Computed values

1. monoclinic BiGaSe$_3$ in No. 11: r2SCAN + spin-orbit coupling r2SCAN band gap with spin-orbit coupling 0.48 eV
2. trigonal KAgPuCl$_6$ in No. 163: r2SCAN+rVV10 energy above hull (E$_{hull}$) 25 meV atom⁻¹, cohesive energy (E$_{coh}$) 3.59 eV per atom, theoretical density 3.71 g/cm³, formation energy with SOC -1.867 eV per atom
3. single-layer WS$_2$ contacted by RuAl(110): r2SCAN+rVV10 unrelaxed separation energy per unit area 1.29 J/m², height of the monolayer above the substrate surface 2.40 angstrom, contact work function 4.86 eV, vacuum-level shift ΔE$_{vac}$ upon sheet adsorption -0.219 eV
4. trigonal FrK$_2$Br$_3$ in No. 164: r2SCAN + spin-orbit coupling spin-orbit-induced spin splitting in the valence band 0.00 meV, spin-splitting parameter α of the valence band 0.00 eV Å, conduction-band spin splitting 0.00 meV, SOC-induced spin-splitting parameter α (conduction band) 0.00 eV Å
5. tetragonal HfTiMoCu in No. 99, lattice fixed to that of HfTiMoPd: PET-OMat-S (machine-learned potential) frequency of the lowest Γ-point optical mode (negative values denote imaginary frequencies) 87.94 1/cm
6. tetragonal Ag$_2$GaAlTe$_4$ in No. 82, silicon substitutional on aluminum ($\mathrm{Si_{Al}}$), in the growth limit that most favours this defect: r2SCAN+rVV10 with HSE06 band edges (remark: further charges may be stable) E$_f$(q = +1, E$_F$ = E$_{VBM}$) -0.12 eV, E$_f$(q = 0, E$_F$ = E$_{VBM}$) 1.17 eV, E$_f$(q = -1, E$_F$ = E$_{VBM}$) 2.32 eV, E$_f$(q = -2, E$_F$ = E$_{VBM}$) 4.46 eV
7. rhombohedral FeVF$_6$ in No. 148: r2SCAN+U energy above hull (E$_{hull}$) 1 meV atom⁻¹, theoretical density 3.66 g/cm³
8. tetragonal MgHgCd$_2$Se$_4$ in No. 121: the study of doping limits (r2SCAN+rVV10, against HSE06's band edges) n-type doping limit below the conduction band minimum -0.27 eV, E$_F$ − E$_V$ at the p-type doping limit 0.14 eV
9. 3R-copper aluminum dioxide, (10-10)-plane biaxial strain: +3%: PBEsol strain energy 24.30 meV atom⁻¹, average in-plane stress (tensile positive) 12.64 GPa
10. rhombohedral SrMg$_2$Ta$_2$O$_8$ in No. 160, lattice fixed to that of SrMg$_2$V$_2$O$_8$: HSE06+BSE index of refraction n at a wavelength of 589 nm accounting for electron-hole attraction 2.002
11. tetragonal LaOsGe$_3$ in No. 107, (114) surface plane: r2SCAN+rVV10 specific surface energy 1.6 J/m²
12. Sr2Au4GaAl3 in P-4m2, neutral Sr vacancy, 30-atom cell: rMS-RPBEl N(E) within ~0.4 eV of E$_F$ 0.464 states/eV per atom